Computed values

orthorhombic MnSbSe₃ (Pnma) / r²SCAN+rVV10 / magnetic polarization J: 0.39 T / P(EF): 100 %
rhombohedral F₆In₂NaV (R3̄m) / r²SCAN+U / magnetic polarization J: 0.15 T
tetragonal BaF₄O₄Pd₂Sr₃ (P4mm) / r2SCAN / magnetic polarization J: 0.008 T / P(EF): -55 %
tetragonal Ir₄Ni (I4/m) / r2SCAN / magnetic polarization J: 0.21 T / P(EF): -23 %
Na3MnCr2S6 (C2/m) / r2SCAN / magnetic polarization J: 0.54 T
tetragonal FePt₆V (P4/mmm) / r2SCAN / magnetic polarization J: 0.61 T / P(EF): 3 %
monoclinic As₄Ni₄V₃ (Pm) / r2SCAN / magnetic polarization J: 0.12 T / P(EF): 6 %
Sc2RuIn3 (P63/mmc) / r2SCAN / magnetic polarization J: 0.061 T / P(EF): 22 %
monoclinic Li₂MnSe₄U (P2/m) / r2SCAN / magnetic polarization J: 0.46 T
tetragonal IrNi₆Zn (P4/mmm) / r2SCAN / magnetic polarization J: 0.61 T / P(EF): -50 %
tetragonal AuFePt₄ (P4/mmm) / r2SCAN / magnetic polarization J: 0.54 T / P(EF): -27 %
triclinic Br₈CeNa₂Np (P1̄) / r²SCAN+U / magnetic polarization J: 0.14 T